We ran r2SCAN on Sr5Ir6O18 (Im-3, cubic) and found that its mean Bader charge (Sr) is 1.64 e, its mean Bader charge (Ir) is 1.84 e and its mean Bader charge (O) is -1.07 e. We ran DD-r2SCANH with spin-orbit coupling on LiAgSiS3 (C2221, orthorhombic) and found that its calculated band gap is 3.90 eV. When Hf8CN4 (R-3m) is calculated with r2SCAN, the mean interband ε2 from 800 to 2500 nm is 29. When Ca2PbCuF8 (P-1, triclinic) is calculated with r2SCAN+U, the mean Bader charge (Ca) is 1.70 e, the mean Bader charge (Pb) is 1.62 e, the mean Bader charge (Cu) is 1.42 e and the mean Bader charge (F) is -0.80 e.